| crystal | space group | method | result |
|---|---|---|---|
| SrNi₄Si | P4₂/mnm | DFT (r2SCAN) | unit-cell volume (Z = 4) 367.9 Å³ |
| Pd₂SnBi | Pbcm | DFT (r2SCAN) | unit-cell volume 341.6 Å³; number of atoms in the cell 16; volume per atom 21.35 Å³ |
| TiTaWAl₉ | Fmm2 | DFT-PBE | unit-cell volume 748.4 Å³; number of atoms in the cell 48 |
| Sr2AsBr | I41/amd | hybrid DFT (HSE06) | unit-cell volume (Z = 4) 527.8 Å³; volume per atom 32.98 Å³ |
| Ti₄Ni₂As₃ | P2₁/m | r2SCAN+rVV10 | unit-cell volume (18 atoms) 257.6 Å³ |
| NbFeGe | P6̄2m | DFT (r2SCAN) | unit-cell volume 131.8 Å³; number of atoms in the cell 9 |
| Ir4Ni2Ge3 | Amm2 | DFT (LDA) | unit-cell volume 239.1 Å³; number of formula units Z 2; volume per atom 13.28 Å³ |
| BaHgSnS₄ | Ama2 | DFT (r2SCAN) | unit-cell volume 801.4 Å³; number of atoms in the cell 28 |
| CsCuFe₂Cl₈ | C2/m | r2SCAN+U+rVV10 | unit-cell volume 665.5 Å³; number of formula units Z 2 |
| In₁₇RuSe₂₇ | P1 | r2SCAN+rVV10 | unit-cell volume (Z = 1) 1173 Å³; volume per atom 26.07 Å³ |
| L12 Fe₃Ga | - | DFT (r2SCAN) | unit-cell volume 48.26 Å³; number of atoms in the cell 4; volume per atom 12.06 Å³ |
| fluorite CdF2 | Fm-3m | DFT (r2SCAN) | unit-cell volume (12 atoms) 156.5 Å³ |
| Sc4CNS2 | P2/m | r2SCAN+rVV10 | unit-cell volume (Z = 1) 117.0 Å³ |
| Ba₆Au₃AsP₂ | Immm | DFT-PBEsol | unit-cell volume (24 atoms) 702.6 Å³ |
| Sr₃Nb₂O₈ | R3̄m | hybrid DFT (HSE06) | unit-cell volume (hexagonal axes, Z = 3) 615.4 Å³; volume per atom 15.78 Å³ |
| Tl₂FeHfO₆ | R3 | r2SCAN+U | unit-cell volume (hexagonal axes, 30 atoms) 382.2 Å³; volume per atom 12.74 Å³ |
| ZrTa₃Zn₂ | Fmm2 | HISS | unit-cell volume (24 atoms) 415.4 Å³ |
| cubic quadruple perovskite BiMn₇O₁₂ | - | DFT (r2SCAN) | unit-cell volume 412.4 Å³; number of atoms in the cell 40 |
| Hf6ZrTiP2 | P4/mmm | r2SCAN+D3(BJ) | unit-cell volume 221.0 Å³; number of formula units Z 1 |
| CsNaOsO₄ | I4̄ | DFT (r2SCAN) | unit-cell volume 327.1 Å³; number of atoms in the cell 14 |
| Rb₂LiScCl₆ | Fm3̄m | DFT-PBEsol | unit-cell volume (Z = 4) 998.8 Å³; volume per atom 24.97 Å³ |
| HgInPSe | R3m | hybrid DFT (HSE06) | unit-cell volume (hexagonal axes) 328.0 Å³; number of formula units Z 3 |
| W₂C₃ | P6₃/mmc | rVV10 | unit-cell volume (10 atoms) 99.56 Å³ |
| Ca3MoO6 | R-3 | DFT (r2SCAN) | unit-cell volume (hexagonal axes, Z = 6) 827.6 Å³ |
| Pb₅Bi₂Te₈ | P3̄m1 | hybrid DFT (HSE06) | unit-cell volume (15 atoms) 526.8 Å³; volume per atom 35.12 Å³ |
| Ba2SiSe4 | P21/m | r2SCANh | unit-cell volume (14 atoms) 431.5 Å³ |
| HfSiO₄ | Cmmm | DFT (LDA) | unit-cell volume (12 atoms) 118.9 Å³ |
| FeNiB2 | Amm2 | DFT (LDA) | unit-cell volume (8 atoms) 60.51 Å³ |
| V₃Mo₃Al₂C₄ | P3̄m1 | r2SCAN+SOC | unit-cell volume (Z = 1) 140.0 Å³; volume per atom 11.67 Å³ |
| Hg3SnSe2Br6 | C2/m | DFT (r2SCAN) | unit-cell volume (24 atoms) 786.9 Å³ |
| tetragonal rutile SnO₂ | - | DFT-PBEsol | unit-cell volume 73.13 Å³; number of formula units Z 2 |
| NaNiBi | Pnma | DFT (r2SCAN) | unit-cell volume (12 atoms) 253.3 Å³ |